First-principles data

With r2SCAN, we obtain for In2Ga2Se3S (No. 42) a volume of the conventional unit cell of 814.9 Å³, a number of formula units Z of 4 and a volume per atom of 25.47 Å³.
Calculations on rock-salt ZnO (No. 225) with PBEsol+U yield a unit cell volume of 77.83 Å³, a number of atoms in the cell of 8 and a volume per atom of 9.728 Å³.
With SevenNet-l3i5 (machine-learned potential), we obtain for Y2O2S (C2/c) a volume of the unit cell of 346.0 Å³ and a number of formula units Z of 4.
Calculations on BaThCl6 (P-6) with r2SCAN+rVV10 yield a cell volume V (8 atoms) of 226.6 Å³.
Calculations on Ba2PH (No. 14) with r2SCAN+rVV10 yield a volume of the unit cell of 466.7 Å³ and a number of atoms in the cell of 16.
Calculations on LaPd2Al3 (No. 191) with r2SCAN+rVV10 yield a cell volume of 110.5 Å³ and a number of atoms in the cell of 6.
With r2SCAN+U, we obtain for BaMoO3 (No. 123) a volume of the unit cell (Z = 1) of 67.80 Å³ and a volume per atom of 13.56 Å³.
Calculations on K2Au2ZrTe4 (C2) with PBEsol yield a volume of the conventional unit cell of 1136 Å³ and a number of atoms in the cell of 36.
With r2SCAN, we obtain for ordered In0.75Al1.25O3 (No. 230) a volume of the unit cell (160 atoms) of 1658 Å³.
Calculations on Hg6STe5 (C222) with PET-OMAD-S (machine-learned potential) yield a unit cell volume of 790.1 Å³ and a number of atoms in the cell of 24.
With r2SCAN, we obtain for Zr5Pb3 (No. 193) a unit cell volume (16 atoms) of 378.1 Å³.
Calculations on Bi2ZnS4 (No. 227) with r2SCAN yield a unit cell volume (Z = 8) of 1401 Å³.